First-principles data

cubic Zr4Ni2N [Fd-3m, #227] was studied in r2SCAN, where its electrons per atom (filled shells, Zr 4d) equals 3.0, its band centre from the Fermi level (filled shells, Zr 4d) equals -2.29 eV, its electrons per atom (filled shells, Ni 3d) equals 8.8, its band centre from the Fermi level (filled shells, Ni 3d) equals -2.27 eV, its electrons per atom (filled shells, N 2p) equals 4.1 and its band centre from the Fermi level (filled shells, N 2p) equals -4.80 eV.